Calculated properties

## Mn$_{4}$GeC$_{2}$As in P$\bar{6}$m2
r2SCAN meta-GGA results
remark: doubtful
unit cell volume: 91.46 Å³
number of atoms in the cell: 8

## CsRbMnF$_{5}$ in Pmmm
HSE06 hybrid DFT results
volume of the conventional unit cell: 167.3 Å³
number of formula units Z: 1